First-principles data

- AuTa$_2$Si (space group #123): r2SCAN unit cell volume (4 atoms) 64.53 Å³, volume per atom 16.13 Å³
- MnPoO3 (space group Ibca): r2SCAN+U unit cell volume (Z = 16) 1134 Å³
- BaPt2As (space group I-42d): HISS unit cell volume (Z = 4) 441.2 Å³
- In$_2$MgP$_2$ (space group #166): r2SCAN unit cell volume (hexagonal axes, Z = 3) 341.9 Å³